Simulation summary

I₂LaSe₄Sr₂Y₂ in I4mm, tetragonal
functional: r²SCAN+rVV10
lowest plasma energy E_p over electric-field directions: 0.08 eV
plasma frequency anisotropy ω_p,mid/ω_p,max along the principal axes: 1
solar-weighted absorptance of a planar surface: 59 %
visible light transmission (VLT) at 200 nm film thickness: 12 %
plasmonic figure of merit −ε′/ε″ at 555 nm: 0.00
power reflection coefficient at 555 nm: 6 %